DFT results

[r2SCAN with HSE06 band edges] zinkosite (O4SZn), C-on-O substitution, crystallographic site 8d, x/a = 0.12, y/b = 0.07, z/c = 0.33 (remark: further charges may be stable; By its imaginary polar vibration the perfect crystal would distort at 0 K, and these numbers are for the undistorted form): (2+/+) thermodynamic transition level above the valence band edge = 2.80 eV, (2+/+) thermodynamic transition level below the conduction band edge = 3.43 eV, (+/0) thermodynamic transition level above the valence band edge = 3.18 eV, (+/0) thermodynamic transition level below the conduction band edge = 3.05 eV
[r2SCAN+U shifted to the HSE06 gap] Na2MoF6 (P42/mnm): refractive index n (λ → ∞) = 1.49, ion-clamped dielectric constant = 2.23, refractive index n (λ = 589 nm) = 1.51, zero-frequency electronic birefringence Δn(0) = 0.018, birefringence Δn at 589 nm = 0.020, direct-transition absorption onset at α = 1 × 10⁴ cm⁻¹ = 5.46 eV